Compound  Space group  Method  Remark  Result
FeB-type ThSi  -  PET-OMat (a learned potential that was trained on PBE), at its own relaxed structure and not DFT's  -  cell volume (Z = 4) 194.6 Å³
monoclinic Pd2Co2Ni2Si2Ge  Pm  PBEsol  -  unit-cell volume 108.8 Å³; number of formula units Z 1; volume per atom 12.09 Å³
trigonal NbMoS3Se  P3m1  r2SCAN+D3(BJ)  -  cell volume V 115.8 Å³; number of atoms in the cell 6
orthorhombic CsCNO  Pnma  PBEsol  -  volume of the unit cell 375.6 Å³; number of atoms in the cell 16
Cd3SSe2  Cc  Stillinger-Weber (force field)  -  volume of the conventional unit cell (Z = 4) 640.8 Å³
cubic SrMnInH6  F-43m  r2SCAN  -  unit-cell volume 347.0 Å³; number of atoms in the cell 36; volume per atom 9.640 Å³
cubic CrCo2Al  Fm-3m  MACE-MPA-0 (machine-learned potential)  -  unit cell volume (Z = 4) 186.1 Å³; volume per atom 11.63 Å³
triclinic C10H24Cu2N4O8  P-1  r2SCAN+D4  not the ground state  unit cell volume 401.5 Å³; number of atoms in the cell 48
orthorhombic Y3Ir  Pnma  r2SCAN  -  unit-cell volume 434.6 Å³; number of atoms in the cell 16
orthorhombic TaV2Ge6  C222  r2SCAN  -  conventional cell volume (Z = 2) 270.2 Å³
SrCu2O2  I41/amd  rigid-ion Morse (force field)  doubtful: it relaxed to a cell whose proportions differ from the given one's by over 8%  unit cell volume 273.4 Å³; number of atoms in the cell 20; volume per atom 13.67 Å³
SiN2  I-4m2  r2SCAN  -  unit cell volume (6 atoms) 57.12 Å³
monoclinic Rb2MnI4  P2_1/m  r2SCAN+rVV10  -  unit cell volume (14 atoms) 605.4 Å³; volume per atom 43.24 Å³
triclinic C18H4Cl4As4S4  P-1  r2SCAN+D3(BJ)  -  conventional cell volume (34 atoms) 541.2 Å³; volume per atom 15.92 Å³
rock salt CsF  -  r2SCAN+rVV10  -  volume of the conventional unit cell 210.6 Å³; number of atoms in the cell 8
rhombohedral K2ScTlCl6  R3  PBEsol  -  unit cell volume (hexagonal axes, Z = 6) 1819 Å³
tetragonal SnSi5  I-4m2  PBEsol  -  unit cell volume 208.0 Å³; number of atoms in the cell 12; volume per atom 17.33 Å³
orthorhombic La3HfSc2Ga6  Cmmm  r2SCAN  -  volume of the conventional unit cell (Z = 2) 534.5 Å³
rhombohedral ScAlO3  R3c  SevenNet-l3i5 (machine-learned potential)  -  conventional cell volume (hexagonal axes) 301.5 Å³; number of atoms in the cell 30; volume per atom 10.05 Å³
orthorhombic BaGdGe2  Cmcm  PET-OMat-S (machine-learned potential)  -  unit-cell volume (Z = 4) 462.7 Å³
orthorhombic LiC  Immm  PBE  -  cell volume 94.75 Å³; number of atoms in the cell 8; volume per atom 11.84 Å³
trigonal WMoTeS3  P3m1  optB88-vdW  -  cell volume 121.3 Å³; number of formula units Z 1
D024 TiPd3  -  BLYP  -  unit cell volume 254.6 Å³; number of atoms in the cell 16; volume per atom 15.91 Å³
tetragonal VMoN  P4/nmm  WC  -  conventional cell volume 65.74 Å³; number of formula units Z 2